{"compound": "Ba₂ScSbO₆", "space_group": "Fm3̄m", "method": "PBEsol", "arithmetic mean of the Voigt and Reuss shear moduli [GPa]": 97.55, "polycrystalline Young's modulus (Hill) [GPa]": 241.3, "C11 [GPa]": 284.9, "C12 [GPa]": 86.67, "C44 [GPa]": 96.52}